Computed values

r2SCAN+rVV10 run on Ba2ZnBiSb [P21/m], 121Sb Mössbauer parameters finished: antimony isomer shift referenced to InSb = 0.95 mm/s, e²qQ for Sb = -9.41 mm/s, principal EFG component Vzz at the Sb site = 21.5 ×10²¹ V/m², (Vxx − Vyy)/Vzz at the Sb site = 0.42
r2SCAN+rVV10 run on PbSn3O8 [Immm] finished: ΔEf = -1.71 eV atom⁻¹